First-principles data

[DFT-PBEsol] scandium titanium silicide ScTiSi (space group No. 129), (001) facet, 14.3 Å film: γ_surf = 1.11 J m-2
[HSE06+D3] SbN9 (space group No. 148): calculated bandgap energy = 3.89 eV
[r2SCAN+rVV10] C14H10ClN3S2 (space group No. 4): hole mass along the a-axis = 4.0 m_0, mh* along b = 22 m_0
[DFT (r2SCAN)] SrAg2F6 (space group P21/m): total magnetic moment per atom = 0.00 μB per atom
[DFT (r2SCAN)] Pt2AuIn intermetallic (space group No. 139): mean Bader charge on platinum atoms = -0.44 e, mean Bader charge on gold atoms = -0.20 e, mean Bader charge on indium atoms = 1.08 e
[SevenNet-0 (machine-learned potential)] ordered K0.5Na0.5F (space group No. 166): formation energy per atom = -2.45 eV per atom
[r2SCAN+rVV10 with HSE06 band edges] BiCuO2 (space group P21/m), O vacancy, site 2e at 0.8 0.25 0.92, in the growth that favours it most (remark: further charges may be stable): defect formation energy with EF halfway between the VBM and CBM = 1.68 eV
[DFT (r2SCAN)] AlB3P3As (space group No. 6): hole effective mass mh* harmonically averaged over directions = 0.355 m_0
[DFT (r2SCAN)] La2Rh4AsP3 (space group P-4m2): principal EFG component Vzz at the La site = 0.80 ×10²¹ V/m², La quadrupolar asymmetry parameter ηQ = 0.04, size of the La NMR quadrupolar coupling CQ = 3.96 MHz, highest ν_NQR(La) = 0.849 MHz, principal EFG component Vzz at the As site = -10.3 ×10²¹ V/m², As quadrupolar asymmetry parameter ηQ = 0.00
[DFT (r2SCAN)] Zr2InC MAX phase, In_Zr + Zr_In antisite pair, charge: 0: total energy change on exchanging the positions of two nearby atoms = 4.85 eV
[r2SCAN+rVV10] 1L ZrS2 contacted by W(100) (remark: the sheet didn't stay whole): unrelaxed work of separation W_sep = 3.16 J m-2, sheet-to-surface distance = 1.60 angstrom, work function Φ of the contact = 4.18 eV, vacuum level (VL) shift due to the added sheet = 1.13 eV
[DFT (r2SCAN)] vanadium cobalt ruthenium silicide VCoRuSi (space group No. 216): reflectivity at 450 nm = 62 %, reflectivity at 550 nm = 55 %, reflectivity at 633 nm = 48 %, reflectivity at 650 nm = 47 %
[r2SCAN+rVV10 with HSE06 band edges] YScO3(100) with a cubic TaN(100) overlayer (remark: this method failed a lab check: a barrier's change between two metals on one substrate): Schottky barrier height for electrons = 2.14 eV, Schottky barrier height for holes = 4.16 eV
[HISS] Ga7P2As3Sb2 (space group No. 160): CBM effective mass = 0.12 m_0
[DFT (r2SCAN)] PtAg3 intermetallic (space group No. 12): average Bader volume of Pt = 18.9 Å³, average Bader volume of Ag = 15.9 Å³
[SevenNet-0 (machine-learned potential)] BeCu2GeS4 (space group C2): atomic volume = 17.5 Å³ per atom
[DFT (r2SCAN)] Zr6Zn5Al intermetallic (space group No. 71): resistivity × MFP, worst axis = 21.4 ×10⁻¹⁶ Ω m²
[r2SCAN+rVV10 and r2SCAN] CrO2F2 (space group No. 14): Fröhlich polaron constant α of conduction electrons = 7.23, Fröhlich polaron coupling constant for holes = 11.2, ⟨ħω_LO⟩ = 41 meV
[r2SCAN shifted to the HSE06 gap + spin-orbit coupling] sodium lead yttrium fluoride NaPbYF6 (space group No. 102): n∞ = 1.54, electronic part of the relative permittivity (εel) = 2.38, n at 589 nm = 1.56, optical birefringence (λ → ∞) = 0.033, refractive-index anisotropy at 589 nm = 0.034, constringence = 43
[DFT (r2SCAN)] La2Au4GaSn3 intermetallic (space group No. 115): unscreened intraband plasma energy = 4.74 eV, unscreened plasma energy (minimum over polarisation directions) = 3.95 eV, lowest-energy plasmon = 12.02 eV, solar absorptance of an opaque sample = 42 %, T_lum (film thickness 10 nm) = 23 %, hyperbolic bandwidth = 0.00 eV
[DFT (r2SCAN)] calcium hafnium nitride CaHf3N4 (space group No. 166): formation energy per atom = -1.86 eV per atom
[hybrid DFT (HSE06)] CaCu2SiSe4 (space group I-42m): calculated smallest direct band-gap energy Eg,dir = 2.48 eV, calculated band-gap energy (incl. SOC) = 2.32 eV
[DFT (r2SCAN)] SmBS3 (space group No. 33), (010) facet, outermost layer S, subsurface S: outward relaxation of surface S atoms relative to the slab center = 0.02 angstrom
[hybrid DFT (HSE06)] thallium palladium fluoride TlPd2F5 (space group No. 74): calculated bandgap energy = 2.35 eV
[EAM (force field)] PtPd3Ni4 intermetallic (space group No. 139), -3% biaxial strain in the (001) plane: E_strained − E_unstrained = 10.79 meV per atom, mean in-plane stress (negative in compression) = -4.874 GPa
[DFT (r2SCAN)] strontium calcium rhodium oxide Sr3CaRhO6 (space group No. 167): total magnetic moment per atom = 0.09 μB per atom
[DFT (r2SCAN)] europium gold germanide Eu2AuGe3 (space group No. 69), (111) facet, outermost layer 2 Ge, subsurface 2 Eu: outward relaxation of surface Ge atoms relative to the slab center = -0.13 angstrom
[DFT (r2SCAN)] chromium manganese rhodium germanide CrMnRhGe (space group No. 216): logarithmic derivative of the magnetic moment with respect to volume = 1.10
[DFT (r2SCAN)] Fe3Ru3Ag intermetallic (space group No. 156): formation energy per atom = 0.17 eV per atom
[r2SCAN+rVV10] ZnSnSbP (space group No. 9): elastic stiffness constant C46 = -0.6 GPa
[DFT (r2SCAN)] Li23Sr6 intermetallic (space group No. 225): CIE L* = 94, a* value = 3, b* = 1, metric chroma C*ab = 3
[DFT (r2SCAN)] rubidium lithium silver fluoride Rb4LiAg3F12 (space group No. 229): energy above the ground-state hull = 1 meV per atom, crystal binding energy relative to isolated atoms = 3.40 eV per atom, mass per unit volume = 4.73 g/cc